{"compound": "BaLaB12", "space_group": "Fm-3m", "method": "r2SCAN", "elastic constant (C11) [GPa]": 454, "elastic constant (C12) [GPa]": 23.4, "elastic constant (C44) [GPa]": 110}